Simulation summary

* N7 Pa3 W1 (C222₁): r²SCAN nearest-neighbour W–N distance 1.87 Å, nearest-neighbour Pa–N distance 2.22 Å
* K4 Te4 Zr1 (P2₁/c): r²SCAN K_0 13 GPa
* S1 Se2 (P1): r²SCAN and r²SCAN+rVV10 maximum polar LO phonon wavenumber 377 1/cm
* B3 Ta1 W1 (Cmcm): r²SCAN tantalum electric field gradient (V_zz) 8.24 ×10²¹ V/m², Ta quadrupolar asymmetry parameter η_Q 0.11, Ta NQCC (absolute value) 632 MHz, highest-frequency Ta NQR line 135 MHz, tungsten electric field gradient (V_zz) 9.00 ×10²¹ V/m², W quadrupolar asymmetry parameter η_Q 0.95
* ZnSnSb₂ (110) (I4̄2d) on a CdZnTe₂ (112) (P4̄m2) [zincblende (110)] substrate, fit 2: r²SCAN+rVV10 with dielectric-dependent hybrid r²SCAN band edges (remark: not checked against measurements) E_v(ZnSnSb₂) - E_v(CdZnTe₂) 0.88 eV, E_c(ZnSnSb₂) - E_c(CdZnTe₂) -0.61 eV
* La3Ag3Bi4 (I-43d): r²SCAN+rVV10 Pugh's ratio B/G 1.83, longitudinal speed of sound 3.47 km/s, v_t 1.95 km/s, average sound speed v_avg 2.17 km/s, Debye temperature (Θ_D) 213 K, theoretical minimum κ_L 0.45 W m-1 K-1
* S5 Te1 Zr3 (P3m1), +3% uniaxial strain along [11-20]: r²SCAN+D3(BJ) (remark: without LO-TO splitting) maximum zone-center phonon frequency (no LO-TO splitting) 334 1/cm
* Zr₂Si/Si (001), with Y segregation: r²SCAN interface energy E_int 0.33 J/m2
* Ca1 O4 Y1 (Cm): r²SCAN and HSE06 wavenumber ν̃ of the most intense IR line 407 1/cm, highest infrared intensity among the vibrational modes 525 km/mol, total intensity of the IR-active modes 2764 km/mol, maximum polar LO phonon wavenumber 1199 1/cm
* F5 Sr1 Ti1 (P2₁/c): r²SCAN+U E above hull 6 meV/atom, ρ 3.99 g/cm^3
* Ca1 Eu1 O8 U2 (R3̄m): HSE06 calculated spin-resolved band gap (one channel) 4.46 eV
* Be3 Cu5 S6 Se2 (P3m1): MACE-MPA-0 (machine-learned potential) mean atomic volume 17.4 Å^3/atom